Within the bands' velocities (r²SCAN, with PBEsol's spin-orbit correction), Hf3AsN in Cmcm, No. 63 is found to have a plasma energy in r2SCAN of 3.00 eV.